Computed values

We ran r2SCAN+U on the random-alloy phase of Fe0.75Zn0.25Ta2O6 (P42/mnm, no. 136) and found that its mixing energy is 0.0 meV/atom, its interaction parameter is 0.001 eV per shared site, its density is 8.22 g/cm³ and its volume above Vegard's law is 0.0 %.